According to PET-OMat-S (machine-learned potential), tetragonal In2PSb (P-4m2) has a unit-cell volume of 125.1 Å³ and a number of formula units Z of 1. At the DFT (PBEsol) level, hexagonal ScPd6Ge2 (P-62m) shows a conventional cell volume of 135.6 Å³ and a number of formula units Z of 1. According to PET-OMat-S (machine-learned potential), α-diplatinum silicide has a volume of the conventional unit cell (Z = 2) of 94.46 Å³. According to DFT (r2SCAN), wurtzite ZnO (P63mc) has a unit cell volume (Z = 2) of 47.07 Å³ and a volume per atom of 11.77 Å³. At the DFT (PBEsol) level, zinc-blende GeC (F-43m) shows a unit cell volume (Z = 4) of 96.00 Å³. At the DFT (r2SCAN) level, cubic Fr2KYI6 (Fm-3m) shows a unit cell volume (Z = 4) of 2048 Å³ and a volume per atom of 51.21 Å³. According to RPBE, CsCl-type cesium iodide has a volume of the conventional unit cell of 115.5 Å³ and a number of formula units Z of 1. According to MACE-MPA-0 (machine-learned potential), orthorhombic ordered ZrNiGe0.5Si0.5 (Pmn2_1) has a unit cell volume of 186.4 Å³ and a number of atoms in the cell of 12.